{"compound": "MgCd5Te6", "space_group": "P3m1, no. 156", "method": "PBEsol", "remark": "without LO-TO splitting", "highest optical phonon frequency at Γ [cm-1]": 260}
{"compound": "HfWN", "space_group": "P3m1, no. 156", "method": "SevenNet-0 (machine-learned potential)", "remark": "without LO-TO splitting", "highest optical phonon frequency at Γ [cm-1]": 501}